Simulation summary

| crystal | symmetry | case | functional | result |
|---|---|---|---|---|
| orthorhombic Ba-Ag-Ga compound Ba2Ag3Ga | Imm2, no. 44 | - | r2SCAN | nearest neighbours (Ag–Ga) 2.66 Å; nearest neighbours (Ag–Ag) 2.82 Å; nearest neighbours (Ba–Ag) 3.48 Å |
| ReBe16Sn15As32 | P-4 | (111) surface | r2SCAN | surface energy 0.86 J/m2 |